Simulation summary

According to r2SCAN meta-GGA, Ce$_{2}$TaMoN$_{6}$ (P2$_{1}$/c) has an electronic density of states N(E$_{F}$) with SO coupling of 0.44 per eV per atom.

According to r2SCAN meta-GGA, Au2GeSb (Pmmn) has an electronic density of states N(E$_{F}$) with SO coupling of 0.41 per eV per atom.

At the r2SCAN meta-GGA level, Au$_{2}$In$_{3}$ (P6$_{3}$/mmc) shows an electronic density of states N(E$_{F}$) with SO coupling of 0.35 per eV per atom.

According to r2SCAN meta-GGA, La$_{10}$Ga$_{3}$Sb$_{3}$ (P$\bar{6}$2m) has an electronic density of states N(E$_{F}$) with SO coupling of 0.87 per eV per atom.

According to r2SCAN meta-GGA, La$_{8}$RhSb$_{2}$ (C2/m) has an electronic density of states N(E$_{F}$) with SO coupling of 0.75 per eV per atom.

According to r2SCAN meta-GGA, Ag2Sn (I4/mmm) has an electronic density of states N(E$_{F}$) with SO coupling of 0.31 per eV per atom.

At the r2SCAN meta-GGA level, Th$_{6}$Cd$_{7}$ (Pbam) shows an electronic density of states N(E$_{F}$) with SO coupling of 0.72 per eV per atom.

According to r2SCAN meta-GGA, Pd$_{9}$PtSb$_{2}$ (P4/mmm) has an electronic density of states N(E$_{F}$) with SO coupling of 0.59 per eV per atom.

According to r2SCAN meta-GGA, Ca$_{2}$AuZn$_{6}$ (P$\bar{3}$m1) has an electronic density of states N(E$_{F}$) with SO coupling of 0.48 per eV per atom.

At the r2SCAN meta-GGA level, Cu$_{3}$Au$_{2}$ (C2/m) shows an electronic density of states N(E$_{F}$) with SO coupling of 0.28 per eV per atom.

At the r2SCAN meta-GGA level, TlCu$_{2}$InS$_{4}$ (I$\bar{4}$) shows an electronic density of states N(E$_{F}$) with SO coupling of 0.00 per eV per atom.

According to r2SCAN meta-GGA, Ba$_{2}$LaPd$_{4}$Sn$_{3}$ (P$\bar{4}$m2) has an electronic density of states N(E$_{F}$) with SO coupling of 0.54 per eV per atom.

At the r2SCAN meta-GGA level, Zr$_{6}$CoAu$_{2}$ (P$\bar{6}$2m) shows an electronic density of states N(E$_{F}$) with SO coupling of 1.22 per eV per atom.

At the r2SCAN meta-GGA level, MoNi$_{3}$Pt$_{12}$ (P4/mmm) shows an electronic density of states N(E$_{F}$) with SO coupling of 1.12 per eV per atom.

At the r2SCAN meta-GGA level, Ba$_{2}$IrPt$_{3}$Ge$_{4}$ (P$\bar{4}$m2) shows an electronic density of states N(E$_{F}$) with SO coupling of 0.52 per eV per atom.

At the r2SCAN meta-GGA level, HfCuAg (P4/nmm) shows an electronic density of states N(E$_{F}$) with SO coupling of 0.34 per eV per atom.

According to r2SCAN meta-GGA, NbFeRuSn (F-43m) has an electronic density of states N(E$_{F}$) with SO coupling of 0.33 per eV per atom.

According to r2SCAN meta-GGA, WMn$_{2}$B (Cmcm) has an electronic density of states N(E$_{F}$) with SO coupling of 0.47 per eV per atom and a cohesive energy E$_{c}$ including the spin-orbit interaction of 5.26 eV/atom.

According to r²SCAN+rVV10, Ba$_{2}$Au (P$\bar{3}$m1) has an electronic density of states N(E$_{F}$) with SO coupling of 0.87 per eV per atom.

At the r²SCAN+rVV10 level, YZnTe2 (Amm2) shows an electronic density of states N(E$_{F}$) with SO coupling of 0.20 per eV per atom.

According to r²SCAN+rVV10, CaIrSn (P4/nmm) has an electronic density of states N(E$_{F}$) with SO coupling of 0.47 per eV per atom.

According to r2SCAN meta-GGA, Ta$_{6}$Mn$_{5}$Co (Immm) has an electronic density of states N(E$_{F}$) with SO coupling of 0.22 per eV per atom and a cohesive energy E$_{c}$ including the spin-orbit interaction of 5.63 eV/atom.

At the r2SCAN meta-GGA level, Hf$_{3}$MnRh$_{2}$ (P4/mmm) shows an electronic density of states N(E$_{F}$) with SO coupling of 0.48 per eV per atom and a cohesive energy E$_{c}$ including the spin-orbit interaction of 5.96 eV/atom.

According to r2SCAN meta-GGA, YAu$_{2}$In$_{3}$ (Pmc2$_{1}$) has an electronic density of states N(E$_{F}$) with SO coupling of 0.37 per eV per atom.